Simulation summary

Calculations on holes in Zn2SeS [R3m] with r2SCAN + SOC yield a thermoelectric power (TEP) at 600 K with doping of 1e+18 per cubic centimetre of 574 uV/K, a thermoelectric power (TEP) at 600 K with doping of 1e+19 per cubic centimetre of 379 uV/K, a thermoelectric power (TEP) at 600 K with doping of 1e+20 per cubic centimetre of 208 uV/K and a thermoelectric power (TEP) at 600 K with doping of 1e+21 per cubic centimetre of 90 uV/K.

Experiment gives unstrained GeO2 (rutile, P42/mnm) a band gap of 4.68 eV. Calculations on cristobalite-type germania [P4_12_12, no. 92] (applied [100]–[001] shear of +2.4%) with LDA yield a computed direct gap Eg,dir of 3.485 eV.